Q: What does r2SCAN+D3(BJ) give for C₇Br₅N (Pc, monoclinic)?
A: The cell volume V (Z = 2) is 537.0 Å³.

Task: estimate the PET-OMAD-S (machine-learned potential) result for wurtzite indium arsenide.
Answer: cell volume V 113.1 Å³ and number of atoms in the cell 4